First-principles data

According to r²SCAN, the (0 1 0) face of monoclinic GeSiB2As4O13 (P21) has a surface energy per unit area of 0.44 J m⁻².
At the r²SCAN+rVV10 level, orthorhombic Ca2YRh (Amm2) shows an unscreened Drude plasma energy of 3.09 eV, a minimum unscreened ħω_p over polarizations of 2.63 eV, a position of the lowest plasmon resonance of 9.99 eV, a plasmonic FOM (−Re ε/Im ε) at 633 nm of 0.35, a solar energy absorption of an opaque layer of 41 % and a visible light transmittance of a 10 nm film of 40 %.